Within DFT-HSE06, CrNbSe5 (P2_1/m) is found to have a total spin moment of 3.00 μB per formula unit.
Sr2BaO3 (Immm) was studied in DFT-HSE06, where its net magnetic moment per formula unit equals 0.00 μB.
RbNa2PO4 (I-42m) was studied in r2SCAN+rVV10, where its net magnetic moment equals 0.00 μB/formula unit.
Within r2SCAN+U, A-phase VO2 (P4/ncc) is found to have a total magnetic moment of 0.00 μB/formula unit.
BaBeGeO4 (Pna21) was studied in DFT-r2SCAN, where its magnetic moment per formula unit equals 0.00 μB.
NiPtCo (P3m1) was studied in DFT-r2SCAN (remark: another spin order may be lower), where its magnetic moment equals 2.88 μB per formula unit.
Within DFT-r2SCAN, Ga4Ir3Co (I4/mmm) is found to have a total spin moment of 0.00 μB/formula unit.
CaBi2NpO8 (Cmmm) was studied in DFT-r2SCAN, where its total magnetic moment equals 1.11 μB per formula unit.
Within DFT (LDA), Cu2CoHfSe4 (I-42m) is found to have a total magnetic moment of 0.00 μB/formula unit.
Hg4ScH3 (P3m1) was studied in r2SCAN+rVV10, where its total magnetic moment equals 0.00 μB per formula unit.
Within DFT-r2SCAN, Zr3V3Si2B (P-62m) is found to have a magnetic moment per formula unit of 0.00 μB.
FeRuSc2O6 (R3) was studied in DFT-PBE (remark: doubtful: the cells may be in different spin or electronic states, so their differences needn't come from the stated change; another spin order may be lower), where its net moment equals 3.99 μB per formula unit.
Fe2PtNi9 (Cmmm) was studied in DFT-PBE (remark: another spin order may be lower), where its magnetic moment equals 11.44 μB/formula unit.
CaMgC2O6 (R32) was studied in DFT-r2SCAN, where its net magnetic moment equals 0.00 μB/formula unit.
Within DFT-r2SCAN, In3ScS6 (R3) is found to have a magnetic moment of 0.00 μB/formula unit.
Sr2BeSb2 (P42/mcm) was studied in r2SCAN+rVV10, where its net moment equals 0.00 μB/formula unit.
Within TASK, TaNiSr2O6 (Fm-3m) is found to have a total magnetic moment of 1.0 μB/formula unit.
Within B3LYP, orthorhombic YFeO3 (Pnma) (remark: in its own antiferromagnetic order) is found to have a total spin moment per formula unit of 0.00 μB.
Within r2SCANh, PbSiO3 (Pm-3m) is found to have a magnetic moment of 0.00 μB/formula unit.
VO2F (Cc) was studied in DFT (LDA), where its magnetic moment equals 0.00 μB per formula unit.
Zr3Bi (Cmcm) was studied in DFT-r2SCAN, where its total magnetic moment per formula unit equals 0.00 μB.
BaAgAs (P-6m2) was studied in DFT-r2SCAN, where its magnetic moment equals 0.00 μB per formula unit.
Within AM05, Ti3Mg5 (Pmmm) (remark: another spin order may be lower) is found to have a magnetic moment of 1.50 μB per formula unit.
GaGe2Sb (I-42d) was studied in r2SCAN+rVV10, where its total spin moment per formula unit equals 0.00 μB.
PdCo2CrN (P4/mmm) was studied in HSE03 (remark: another spin order may be lower), where its magnetic moment per formula unit equals 6.82 μB.
Within DFT-r2SCAN, SrBa2Ge2 (Pm) is found to have a total spin moment per formula unit of 0.00 μB.
Within HSEsol, AlNaTe2 (I-42d) is found to have a net magnetic moment of 0.00 μB/formula unit.
FeCa9O10 (C2/m) was studied in DFT-HSE06, where its net magnetic moment per formula unit equals 4.0 μB.
hexagonal GaPtMn (P6_3/mmc) was studied in DFT-r2SCAN, where its total spin moment equals 4.07 μB per formula unit.
Cu2Sr4O7 (C2/m) was studied in r2SCAN+U, where its total magnetic moment per formula unit equals 0.00 μB.
Within DFT-r2SCAN, SnGaFe6 (P-6m2) (remark: another spin order may be lower) is found to have a total magnetic moment of 14.74 μB/formula unit.
Pb2RuKO6 (P2_1/c) was studied in DFT-r2SCAN (remark: doubtful; another spin order may be lower), where its total magnetic moment equals 1.58 μB/formula unit.